Computed values

tetragonal WCu$_{2}$MgN$_{4}$ (I$\bar{4}$2m)
functional: PET-MAD-S 1.6 (machine-learned potential)
conventional cell volume: 188.8 Å³
number of atoms in the cell: 16
volume per atom: 11.80 Å³

rhombohedral Cu$_{2}$AgBa (R$\bar{3}$m)
functional: LDA+SOC
conventional cell volume (hexagonal axes, 12 atoms): 259.7 Å³

monoclinic TiZn$_{4}$O$_{5}$ (Pm)
functional: r2SCAN+U
conventional cell volume (Z = 8): 950.4 Å³

niobium indium carbide MAX phase
functional: DFT (r2SCAN)
conventional cell volume (8 atoms): 126.6 Å³
volume per atom: 15.83 Å³

A15 Cr$_{3}$Ge
functional: MS2
conventional cell volume: 92.63 Å³
number of atoms in the cell: 8

Sn4S5 (I4/m)
functional: mBEEF
conventional cell volume: 445.1 Å³
number of atoms in the cell: 18

triclinic C$_{4}$H$_{8}$N$_{10}$O$_{8}$ (P$\bar{1}$)
functional: BLYP+D3
conventional cell volume: 279.9 Å³
number of atoms in the cell: 30
volume per atom: 9.331 Å³

tetragonal ordered Cs$_{2}$Se$_{0.5}$Te$_{0.5}$ (P4/mmm)
functional: DFT (PBEsol)
conventional cell volume (6 atoms): 312.6 Å³

monoclinic Cs$_{3}$BS$_{3}$ (P2$_{1}$/c)
functional: r2SCAN+rVV10
conventional cell volume: 908.3 Å³
number of formula units Z: 4

tetragonal Ru$_{2}$ScEr (P4/mmm)
functional: DFT (PBEsol)
conventional cell volume (Z = 1): 68.04 Å³

AsSeCl (P3m1)
functional: r2SCAN+D3(BJ)
conventional cell volume (Z = 1): 71.60 Å³

rhombohedral NdKO$_{2}$ (R$\bar{3}$m)
functional: DFT (r2SCAN)
conventional cell volume (hexagonal axes, Z = 3): 212.8 Å³

rhombohedral Ga$_{3}$In$_{2}$SbAs$_{4}$ (R3m)
functional: DFT-LDA
conventional cell volume (hexagonal axes): 765.4 Å³
number of atoms in the cell: 30
volume per atom: 25.51 Å³

chalcopyrite CuGaSe2 (I-42d)
functional: rSCAN
conventional cell volume (16 atoms): 350.4 Å³

orthorhombic PbCo$_{3}$ (Cmcm)
functional: DFT (PBEsol)
conventional cell volume: 215.2 Å³
number of formula units Z: 4
volume per atom: 13.45 Å³

tetragonal Mg$_{3}$CdO$_{4}$ (P$\bar{4}$m2)
functional: DFT (r2SCAN)
conventional cell volume: 102.9 Å³
number of formula units Z: 1
volume per atom: 12.86 Å³